Computed values

V6PtSb (#200) was studied in r2SCAN, where its per-atom electron population of the occupied V(3d) states equals 4.0, its band center ε_3d − EF of occupied V states equals -1.68 eV, its per-atom electron population of the occupied Pt(5d) states equals 8.7, its band center ε_5d − EF of occupied Pt states equals -4.52 eV, its per-atom electron population of the occupied Sb(5s) states equals 1.5 and its band center ε_5s − EF of occupied Sb states equals -11.20 eV.
Within r2SCAN+rVV10, Ba2CrS3 (#62) (at a temperature of 300 K) is found to have an a-axis lattice thermal conductivity of 1.6 W/mK, a lattice contribution to the b-axis thermal conductivity of 2.6 W/mK and a κL,c of 1.3 W/mK.